Simulation summary

r²SCAN+rVV10 gives dicopper tin trisulfide (Imm2) a unit cell volume of 236.6 Å³ and a number of atoms in the cell of 12.
r2SCAN meta-GGA predicts that BaPtTaO6 (P312) has a conventional cell volume (Z = 1) of 140.7 Å³.
Tersoff (force field) gives GeSi11 (C2) a unit-cell volume of 485.6 Å³, a number of atoms in the cell of 24 and a volume per atom of 20.23 Å³.
DFT (PBEsol) gives MoNiSi2 (P4/mmm) a unit cell volume of 49.67 Å³ and a number of atoms in the cell of 4.
DFT-LDA predicts that GeBi3SbTe7 (P3m1) has a unit cell volume of 372.2 Å³, a number of atoms in the cell of 12 and a volume per atom of 31.01 Å³.
HSE06 hybrid DFT predicts that Ti2VW3 (P4/mmm) has a cell volume of 92.05 Å³, a number of formula units Z of 1 and a volume per atom of 15.34 Å³.
SevenNet-l3i5+D3(BJ) (machine-learned potential) gives Ge5HfN8 (R-3m) a volume of the unit cell (hexagonal axes, Z = 3) of 447.1 Å³.
r²SCAN+U gives Bi2NiO6 (P4_2/mnm) a unit cell volume (Z = 2) of 227.0 Å³ and a volume per atom of 12.61 Å³.
r2SCAN meta-GGA gives MgZr4N5 (I4/m) a cell volume V of 235.1 Å³ and a number of atoms in the cell of 20.
r2SCAN meta-GGA gives KP3O8 (P-3) a unit cell volume of 148.7 Å³ and a number of atoms in the cell of 12.
rev-vdW-DF2 predicts that tantalum(IV) telluride (P6_3/mmc) has a cell volume (12 atoms) of 319.3 Å³.
PET-OMat-S (machine-learned potential) predicts that ScIn2SiS2 (C2/c) has a volume of the conventional unit cell of 538.8 Å³ and a number of atoms in the cell of 24.